Simulation summary

Crystal & Space group & Functional & Result \\
\hline
MgNbWO6 & P21212 & r2SCAN+U & conventional cell volume (Z = 4) 406.4 Å³; volume per atom 11.29 Å³ \\
Cd$_{2}$Si$_{2}$Sb$_{3}$P & C2, no. 5 & r2SCAN & conventional cell volume 444.5 Å³; number of formula units Z 2; volume per atom 27.78 Å³ \\